First-principles data

CaAg(SeO4)2 [C2/m]
functional: HSE
high-frequency relative permittivity: 3.30
index of refraction: 1.82
birefringence Δn: 0.227
sub-gap reflectivity R: 0.084
electronic polarizability: 18.4 Å³ per formula unit

AgHoSe2 [I4_1md]
functional: r²SCAN
remark: has imaginary modes
high-frequency relative permittivity: 7.92
index of refraction: 2.81
birefringence Δn: 0.156
sub-gap reflectivity R: 0.226
electronic polarizability: 16.2 Å³ per formula unit
maximum polar LO phonon wavenumber: 216 1/cm

rhombohedral perovskite AlBiO3
functional: r²SCAN
high-frequency relative permittivity: 5.47
lowest optical phonon frequency ω_opt(Γ): 76 1/cm
highest optical phonon frequency for q → 0 including the nonanalytic term: 743 1/cm

RbZn4P3 [P4/mmm]
functional: HSE
high-frequency relative permittivity: 7.96
index of refraction: 2.82
birefringence Δn: 0.520
sub-gap reflectivity R: 0.227
electronic polarizability: 27.5 Å³ per formula unit

β-SnF2 [P212121]
functional: r²SCAN
high-frequency relative permittivity: 3.24
lattice contribution to the permittivity ε_latt: 10.3
index of refraction: 1.80
birefringence Δn: 0.022
sub-gap reflectivity R: 0.082
electronic polarizability: 5.59 Å³ per formula unit

Cu2K2GeS4 [P2/c]
functional: r²SCAN
high-frequency relative permittivity: 5.20
lattice contribution to the permittivity ε_latt: 5.66
index of refraction: 2.28
birefringence Δn: 0.376
sub-gap reflectivity R: 0.152
electronic polarizability: 27.0 Å³ per formula unit

beta-PtO2 [Pnnm]
functional: HSE
high-frequency relative permittivity: 8.59
index of refraction: 2.93
birefringence Δn: 0.171
sub-gap reflectivity R: 0.241
electronic polarizability: 5.50 Å³ per formula unit

MgCdTe2 [Amm2]
functional: r²SCAN and r²SCAN+rVV10
high-frequency relative permittivity: 5.93
lattice contribution to the permittivity ε_latt: 2.57
index of refraction: 2.44
birefringence Δn: 0.137
sub-gap reflectivity R: 0.175
electronic polarizability: 20.2 Å³ per formula unit

ZnMgSe2 [Pnma]
functional: r²SCAN and r²SCAN+rVV10
high-frequency relative permittivity: 4.46
lattice contribution to the permittivity ε_latt: 2.44
index of refraction: 2.11
birefringence Δn: 0.150
sub-gap reflectivity R: 0.128
electronic polarizability: 14.4 Å³ per formula unit

CdSr2As2 [Cmc2_1]
functional: r²SCAN and r²SCAN+rVV10
high-frequency relative permittivity: 8.82
lattice contribution to the permittivity ε_latt: 6.59
index of refraction: 2.97
birefringence Δn: 0.044
sub-gap reflectivity R: 0.246
electronic polarizability: 24.6 Å³ per formula unit

Ca3Sr2P4 [P2_1/c]
functional: r²SCAN
high-frequency relative permittivity: 7.77
lattice contribution to the permittivity ε_latt: 10.5
index of refraction: 2.79
birefringence Δn: 0.059
sub-gap reflectivity R: 0.223
electronic polarizability: 37.1 Å³ per formula unit

K3WO(SH)S3 [Pmn21]
functional: r²SCAN and r²SCAN+rVV10
high-frequency relative permittivity: 3.37
lattice contribution to the permittivity ε_latt: 2.56
index of refraction: 1.84
birefringence Δn: 0.108
sub-gap reflectivity R: 0.087
electronic polarizability: 25.5 Å³ per formula unit

CrPtSbO6 [P4_2nm]
functional: HSE
high-frequency relative permittivity: 5.33
index of refraction: 2.31
birefringence Δn: 0.208
sub-gap reflectivity R: 0.157
electronic polarizability: 13.8 Å³ per formula unit

Nb8NaK7O16F16 [Pm]
functional: r²SCANh
high-frequency relative permittivity: 3.06
lowest optical phonon frequency ω_opt(Γ): -34 1/cm
highest optical phonon frequency for q → 0 including the nonanalytic term: 976 1/cm

MnSrBaTe3 [Cmcm]
functional: r²SCAN+rVV10 and PBEsol+U
high-frequency relative permittivity: 6.68
lattice contribution to the permittivity ε_latt: 5.19
index of refraction: 2.58
birefringence Δn: 0.088
sub-gap reflectivity R: 0.195
electronic polarizability: 33.3 Å³ per formula unit

marcasite-type NiSe2 [Pnnm]
functional: r²SCAN and PBEsol+U
high-frequency relative permittivity: 18.6
lattice contribution to the permittivity ε_latt: 0.63
index of refraction: 4.31
birefringence Δn: 0.536
sub-gap reflectivity R: 0.388
electronic polarizability: 11.4 Å³ per formula unit